DFT results

We ran r²SCAN on NaGaO$_2$ in Pna2$_1$ and found that its electron Frohlich coupling is 1.60, its electron polaron binding is 110 meV, its electron polaron mass is 0.50 m_e, its hole Frohlich coupling is 4.37, its hole polaron binding is 315 meV and its hole polaron mass is 9.5 m_e.
We ran r²SCAN on HfZr2Ni4Sb4 in I-42m and found that its electron Frohlich coupling is 0.219, its electron polaron binding is 6.6 meV, its electron polaron mass is 0.92 m_e and its mean longitudinal polar phonon is 30 meV.
We ran r2SCAN+rVV10 and r2SCAN on Ag(C$_2$H$_6$N$_2$S)(CN) in P$\bar{1}$ and found that its electron Frohlich coupling is 4.02, its electron polaron binding is 114 meV, its electron polaron mass is 6.2 m_e, its hole Frohlich coupling is 3.91, its hole polaron binding is 118 meV and its mean longitudinal polar phonon is 28 meV.
We ran r²SCAN on ZnSnAsP in Cc and found that its electron Frohlich coupling is 0.065, its electron polaron binding is 2.3 meV, its electron polaron mass is 0.062 m_e, its hole Frohlich coupling is 0.158, its hole polaron binding is 5.6 meV and its mean longitudinal polar phonon is 36 meV.
When Mg(H2PO4)2·2H2O in P21/c is calculated with r2SCAN+rVV10 and r2SCAN, the electron Frohlich coupling is 2.18, the electron polaron binding is 192 meV, the electron polaron mass is 0.76 m_e, the hole Frohlich coupling is 11.9 and the mean longitudinal polar phonon is 86 meV.
We ran r2SCAN+rVV10 and r2SCAN on LiSO$_3$F in C2/m and found that its electron Frohlich coupling is 2.54, its electron polaron binding is 189 meV, its electron polaron mass is 1.1 m_e, its hole Frohlich coupling is 8.77 and its mean longitudinal polar phonon is 72 meV.
We ran r²SCAN on La(CN$_2$)F in Cmcm and found that its electron Frohlich coupling is 2.99, its electron polaron binding is 156 meV, its electron polaron mass is 1.8 m_e, its hole Frohlich coupling is 3.03, its hole polaron binding is 156 meV and its hole polaron mass is 1.8 m_e.
When RbTmO$_2$ in R$\bar{3}$m is calculated with r²SCAN, the electron Frohlich coupling is 2.57, the electron polaron binding is 157 meV, the electron polaron mass is 0.99 m_e and the mean longitudinal polar phonon is 59 meV.